Simulation summary

| compound | space group | case | functional | energy gap E_g of the band structure used, at the HSE06+SOC level [eV] |
|---|---|---|---|---|
| rhombohedral copper gold oxide (Cu3AuO2) | R-3m | temperature: 900, bands: hse06, carriers: electrons, doping: 19 | r²SCAN's bands fitted to HSE06's (with spin-orbit coupling) | 1.71 |
| tetragonal Sr2Ca2Sb2O | I4/mmm | - | r²SCAN's bands fitted to HSE06's (with spin-orbit coupling) | 1.24 |
| orthorhombic potassium thallium bromide (KTlBr4) | Pnna | - | r²SCAN's bands fitted to HSE06's (with spin-orbit coupling) | 2.78 |